Zn3Te2I2 (P-4m2); r2SCAN+D4; splitting between the spin-up and spin-down valence band maxima 0.00 eV